First-principles data

- tetragonal CoPt(101)/hexagonal MoS2(0001): r²SCAN+rVV10 shortest distance across 2.35 Å, interface dipole 0.16 eV
- hexagonal LiPd(10-11)/tetragonal BAsO4(100): r²SCAN+rVV10 shortest distance across 1.79 Å, interface dipole -2.05 eV
- Pmmn Ag3Sn(001) on P-421m BaTe3(101): r²SCAN+rVV10 shortest distance across 2.72 Å, interface dipole 0.32 eV
- C2/m TaAs2(20-1) on Cmcm KCuO2(010): r²SCAN+rVV10 shortest distance across 3.47 Å, interface dipole 2.16 eV